Simulation summary

r²SCAN+rVV10 run on O₇PbTi₃ [#11], (100) facet finished: surface energy = 0.86 J/m²
r²SCAN with HSE06 band edges run on carbon (C) [#227], Cᵢ defect finished: zero-phonon line for electron capture in charge state +1 = 3.40 eV, Franck-Condon shift dFC for capture of an electron by a center of charge +1 = 0.19 eV, average vibrational quantum for electron capture by a centre of charge +1 = 108 meV, lower bound on the electron–phonon coupling strength (Huang–Rhys S) for electron capture at defect charge +1 = 1.8, classical ΔEb for nonradiative electron capture at charge +1 = 13.41 eV, emission peak energy for radiative electron capture in charge state +1 = 3.21 eV